First-principles data

tetragonal Mn2Al3 (I4/mmm, tetragonal); r2SCAN; cell volume V: 142.0 Å³; number of formula units Z: 2; volume per atom: 14.20 Å³
tetragonal Ti4TaCo3 (P4/mmm, tetragonal); r2SCAN; unit cell volume (Z = 1): 112.1 Å³
cubic FePtNi6 (Fm-3m, cubic); EAM (force field); unit cell volume: 354.2 Å³; number of formula units Z: 4; volume per atom: 11.07 Å³
Zr5NiSn3 (P63/mcm); PBEsol; cell volume (Z = 2): 367.6 Å³
Cs2TeO4 (I4/mmm); HSE06; volume of the unit cell: 262.9 Å³; number of formula units Z: 2; volume per atom: 18.78 Å³
rhombohedral In2LuAlSe6 (R3, rhombohedral); PBEsol; volume of the conventional unit cell (hexagonal axes, Z = 3): 728.7 Å³
pyrochlore Er2V2O7; HSE06; unit-cell volume (Z = 8): 973.3 Å³; volume per atom: 11.06 Å³
Mn2NbSbO8 (Imm2); PBE; volume of the conventional unit cell (Z = 2): 274.3 Å³
CsFeSe2 (C2/c); r²SCAN+rVV10; conventional cell volume (Z = 4): 508.3 Å³; volume per atom: 31.77 Å³
NdMg2Ni (Cmcm); r2SCAN; unit-cell volume (Z = 4): 345.6 Å³
cubic ScNi2 (Fd-3m, cubic); r²SCAN0; unit cell volume (Z = 8): 330.0 Å³; volume per atom: 13.75 Å³
tetragonal Ti4P5 (I4/m, tetragonal); LDA; conventional cell volume: 281.2 Å³; number of formula units Z: 2
tetragonal Fe3Pt2Ni3 (P4mm, tetragonal); PBEsol; unit cell volume: 96.48 Å³; number of formula units Z: 1; volume per atom: 12.06 Å³
tetragonal TiNi3Al2 (P4/mmm, tetragonal); PBEsol; cell volume V (6 atoms): 73.02 Å³
orthorhombic HoInSn (Cmcm, orthorhombic); r²SCAN+rVV10; cell volume: 301.2 Å³; number of atoms in the cell: 12
A15 Nb3Si; mBEEF; unit-cell volume (8 atoms): 129.7 Å³; volume per atom: 16.21 Å³